Computed values

Calculations on monoclinic As1 Ga5 Sb4 in Cm with PET-OMat-S (machine-learned potential) yield a unit cell volume of 573.9 Å³ and a number of atoms in the cell of 20.

With OFR2, we obtain for tetragonal Mg-Y-Ag compound MgY2Ag in P4mm a volume of the unit cell (4 atoms) of 99.54 Å³.

With r2SCAN+U, we obtain for rhombohedral Ba3 Bi1 Fe1 O12 Ti3 in R3m a cell volume (hexagonal axes, 60 atoms) of 782.4 Å³.

With rev-vdW-DF2, we obtain for rock-salt ZnO a unit cell volume (8 atoms) of 79.91 Å³.

With r2SCAN+rVV10, we obtain for tetragonal cadmium zinc selenide CdZn4Se5 in I-4m2 a unit cell volume (20 atoms) of 470.6 Å³.

With DFT-HSE06, we obtain for monoclinic tantalum niobium arsenide Ta3NbAs4 in C2 a conventional cell volume (16 atoms) of 275.0 Å³ and a volume per atom of 17.19 Å³.

With DFT-r2SCAN, we obtain for TiNb3SiS4 in I4/mcm a unit cell volume (Z = 8) of 2220 Å³.

Calculations on triclinic rubidium lithium niobium sulfide Rb2LiNbS4 in P-1 with r2SCAN+rVV10 yield a cell volume V (32 atoms) of 890.6 Å³ and a volume per atom of 27.83 Å³.

With DFT-HSE06, we obtain for Nb4Co5Ir3 in P2/m (remark: doubtful) a cell volume V of 173.2 Å³, a number of atoms in the cell of 12 and a volume per atom of 14.43 Å³.

With DFT-PBE, we obtain for trigonal C1 Mo2 N2 Nb1 in P3m1 a volume of the unit cell of 63.26 Å³, a number of formula units Z of 1 and a volume per atom of 10.54 Å³.

Calculations on monoclinic Al3 As3 Bi2 In3 Sb1 in Cm with DFT-PBE yield a cell volume of 736.0 Å³, a number of atoms in the cell of 24 and a volume per atom of 30.67 Å³.

Calculations on RbYS2 in R-3m with DFT-PBEsol yield a conventional cell volume (hexagonal axes, Z = 3) of 316.9 Å³.